| Formula | Symmetry | Case | Method | Remark | Result |
|---|---|---|---|---|---|
| iron copper germanide (Fe2CuGe) | P4/mmm | - | r2SCAN meta-GGA | - | volume 12.3 Å³/atom |
| neodymium nickel arsenide (NdNi2As2) | I4/mmm | - | r2SCAN meta-GGA | - | mean Bader charge (Nd) 1.57 e; mean Bader charge (Ni) -0.09 e; mean Bader charge (As) -0.70 e |
| Er-Mo-Al compound ErMo2Al4 | I4/mmm | - | r2SCAN meta-GGA | - | permittivity at 633 nm (ε1) 0.73; permittivity at 633 nm (ε2) 19 |
| SrP2O6 | P2_1/c | mobile electrons | r2SCAN + SOC | - | highest power factor over relaxation time (300 K) 3.0 ×10¹⁰ W/(m K² s); highest power factor over relaxation time (600 K) 8.6 ×10¹⁰ W/(m K² s); highest power factor over relaxation time (900 K) 16 ×10¹⁰ W/(m K² s) |
| C7H2BrF4NO | P-1 | - | r2SCAN+rVV10 | - | electron effective mass 5.30 m_e |
| InGa4P2Sb3 | R3m | at 1 GPa | PET-MAD-S 1.6 (machine-learned potential) | - | lowest optical phonon at the zone centre (negative if imaginary) 34.95 cm⁻¹ |
| CsAtF | I4/mmm | - | HSE06 hybrid DFT | - | computed least direct gap 2.34 eV; computed band gap with spin-orbit coupling 1.63 eV; computed least direct gap with spin-orbit coupling 1.63 eV |
| Co6GaAl5 | Cmmm | (001) surface, ending in 3 Co over 3 Al and, on the other side, ending in GaAl2 over 3 Co | r2SCAN meta-GGA | - | mean surface energy 2.74 J/m²; mean tensile surface stress averaged over directions 3.6 N/m |
| HfGe2SiO8 | C2/m | Sb_Ge center, 1 in 4 | DFT (PBEsol) | - | substitution energy 2.60 eV |
| Sc-Ag-Zn-Sn compound ScAgZnSn | Pmmm | - | r2SCAN meta-GGA | - | elastic constant (C44) 45.7 GPa; elastic constant (C55) 43.3 GPa; elastic constant (C66) 54.9 GPa |
| NaLi2BP2O8 | P-1 | - | r2SCAN+rVV10 | - | shear modulus 39 GPa; Young's modulus 98 GPa |
| Se3S2 | Cc | - | r2SCAN and r2SCAN+rVV10 | signs depend on the cell's orientation | Pockels coefficient (r11) -5.55 pm/V; Pockels coefficient (r62) -2.91 pm/V; Pockels coefficient (r21) -2.05 pm/V; Pockels coefficient (r31) 1.43 pm/V; Pockels coefficient (r13) -1.18 pm/V; Pockels coefficient (r53) 1.14 pm/V |
| strontium cobalt germanide (SrCoGe3) | I4mm | - | r2SCAN meta-GGA | - | mean Bader charge (Sr) 1.35 e; mean Bader charge (Co) -0.40 e; mean Bader charge (Ge) -0.32 e |
| calcium zinc oxide (CaZnO2) | P3_121 | - | BEEF-vdW | - | bulk modulus 97 GPa |
| lithium oxide (LiO8) | Cm | at 6 GPa | DFT (PBEsol) | without LO-TO splitting | highest zone-center phonon 1526 cm-1 |
| zinc manganese aluminum sulfide (ZnMnAlS4) | Imma | - | r2SCAN + SOC | - | spin magnetisation 0.37 T |
| yttrium indium telluride (Y2InTe4) | Fd-3m | - | r2SCAN+rVV10 | - | permittivity at 633 nm (ε1) 9.4; permittivity at 633 nm (ε2) 2.6 |
| copper chromium sulfide (CuCr2S4) | Fd-3m | (111) surface plane, Cr-terminated, with Cu beneath | r2SCAN meta-GGA | - | work function 3.77 eV |
| Hf-Sn compound HfSn2 | Fddd | - | r2SCAN meta-GGA | - | mean Bader basin volume (Hf) 16.8 Å³; mean Bader basin volume (Sn) 25.1 Å³ |
| calcium cobalt nickel boride (CaCoNiB2) | I-4m2 | - | r2SCAN meta-GGA | - | nearest neighbours (Co–B) 1.97 Å; nearest neighbours (Ni–B) 1.97 Å; nearest neighbours (Ca–B) 2.94 Å |
| PdCuGa2 | P4/mmm | - | r2SCAN meta-GGA | - | plasma frequency 7.21 eV; rms Fermi velocity 10.3 ×10⁵ m/s; resistivity times mean free path 10.0 ×10⁻¹⁶ Ω m²; lowest plasma frequency 7.17 eV; highest plasma frequency 7.30 eV; resistivity times mean free path along best axis 9.26 ×10⁻¹⁶ Ω m² |
| perovskite MgGeO3 | - | - | SG4 | - | lowest optical phonon at the zone centre (negative if imaginary) -58.01 cm⁻¹ |
| La-Pt-In compound La6Pt13In4 | Im-3m | - | r2SCAN meta-GGA | - | unscreened plasma energy of free electrons 2.10 eV; lowest plasmon 12.12 eV; plasmonic quality −ε1/ε2 at 633 nm 0.06; sunlight absorbed by an opaque piece 45 %; daylight through a 10 nm film 28 %; mean interband ε2 from 800 to 2500 nm 40 |
| indium gallium aluminum arsenide (InGa3Al3As7) | R3m | - | HSE06 hybrid DFT | - | computed smallest direct gap 1.097 eV |
| GaAs | F-43m | Br migration by the interstitial mechanism, zinc-blende, charge -1 | HSE06 hybrid DFT | - | migration barrier (in all three dimensions) 0.84 eV |
| Rb2SnBr2F4 | I4/mmm | - | HSE06 hybrid DFT | - | computed band gap 4.93 eV |
| calcium lanthanum zinc silicide (Ca2LaZn2Si2) | R-3m | - | r2SCAN+rVV10 | - | formation energy -0.54 eV/atom |
| Nd2O2(O2) | C2/m | mobile electrons | r2SCAN + SOC | - | highest power factor over relaxation time (300 K) 15 ×10¹⁰ W/(m K² s); highest power factor over relaxation time (600 K) 37 ×10¹⁰ W/(m K² s); highest power factor over relaxation time (900 K) 50 ×10¹⁰ W/(m K² s) |
| KTaO3–PbZrxHf1−xO3 (x = 0.5) heterointerface (substrate: SrHfO3(001)) | - | - | a dielectric-dependent hybrid + SOC | this method failed a lab check: barrier for electrons | electron barrier from the first layer into the second 0.692 eV |
| hafnium titanium nitride (Hf2Ti2N5) | Cmcm | - | r2SCAN meta-GGA | - | magnetic moment 0.00 μB/atom |
| yttrium iron silicide (YFe2Si2) | I4/mmm | - | r2SCAN meta-GGA | - | states at the Fermi level 0.27 per eV per atom |
| C9H17NO2 | P-1 | - | r2SCAN+rVV10 shifted to the HSE06 gap | - | refractive index at 589 nm (at 39° from b) 1.56; refractive index at 589 nm (at 50° from c) 1.59; refractive index at 589 nm (at 28° from a) 1.63 |